Calculated properties

rhombohedral SrLa$_{2}$Rh$_{9}$ (R$\bar{3}$m, No. 166); r2SCAN; number of electrons in occupied 5d states per La atom: 2.2; occupied La 5d band centre relative to E$_{F}$: -2.38 eV; number of electrons in occupied 4f states per La atom: 0.2; occupied La 4f band centre relative to E$_{F}$: -1.63 eV; number of electrons in occupied 4d states per Rh atom: 8.3; occupied Rh 4d band centre relative to E$_{F}$: -2.37 eV
CsAgCmSe3 (Cmcm); r2SCAN+rVV10; number of electrons in occupied 5p states per Cs atom: 6.0; occupied Cs 5p band centre relative to E$_{F}$: -7.89 eV; number of electrons in occupied 4d states per Ag atom: 9.7; occupied Ag 4d band centre relative to E$_{F}$: -3.80 eV; Cm 6d PDOS per atom integrated over occupied states: 2.1; Cm 5f PDOS per atom integrated over occupied states: 7.1
tetragonal Ba$_{4}$Sn$_{2}$F (I4/mmm, No. 139); r2SCAN; number of electrons in occupied 2p states per F atom: 5.7; occupied F 2p band centre relative to E$_{F}$: -7.19 eV
BaAu2GaSn (P4/nmm); r2SCAN; number of electrons in occupied 4p states per Ga atom: 2.4; occupied Ga 4p band centre relative to E$_{F}$: -2.83 eV; number of electrons in occupied 5s states per Sn atom: 1.7; occupied Sn 5s band centre relative to E$_{F}$: -7.29 eV; number of electrons in occupied 5p states per Sn atom: 3.2; occupied Sn 5p band centre relative to E$_{F}$: -2.70 eV
monoclinic TiAs$_{2}$Te$_{6}$ (C2/m, No. 12); r2SCAN+rVV10; number of electrons in occupied 5s states per Te atom: 1.9; occupied Te 5s band centre relative to E$_{F}$: -10.82 eV; number of electrons in occupied 5p states per Te atom: 4.2; occupied Te 5p band centre relative to E$_{F}$: -2.43 eV
orthorhombic Tl$_{3}$AtBr$_{2}$ (Immm, No. 71); r2SCAN+rVV10; number of electrons in occupied 6s states per Tl atom: 2.0; DOS-weighted average of E − E$_{VBM}$ over occupied Tl 6s states: -4.39 eV; number of electrons in occupied 6p states per Tl atom: 0.9; number of electrons in occupied 6p states per At atom: 5.1; DOS-weighted average of E − E$_{VBM}$ over occupied At 6p states: -1.67 eV; number of electrons in occupied 4p states per Br atom: 5.4
monoclinic MnOAt$_{2}$ (C2/m, No. 12); r2SCAN+U+rVV10; number of electrons in occupied 3d states per Mn atom: 5.1; occupied Mn 3d band centre relative to E$_{F}$: -4.22 eV; number of electrons in occupied 2p states per O atom: 5.0; occupied O 2p band centre relative to E$_{F}$: -3.54 eV; number of electrons in occupied 6p states per At atom: 5.1; occupied At 6p band centre relative to E$_{F}$: -2.40 eV
monoclinic RuIrTe$_{4}$ (P2/m, No. 10); r2SCAN; number of electrons in occupied 4d states per Ru atom: 7.4; occupied Ru 4d band centre relative to E$_{F}$: -2.91 eV; number of electrons in occupied 5d states per Ir atom: 8.0; occupied Ir 5d band centre relative to E$_{F}$: -3.73 eV; number of electrons in occupied 5s states per Te atom: 1.8; occupied Te 5s band centre relative to E$_{F}$: -12.75 eV